First-principles data

## rock-salt YN [#225]
vdW-DF-cx results
unit-cell volume (8 atoms): 115.6 Å³
volume per atom: 14.45 Å³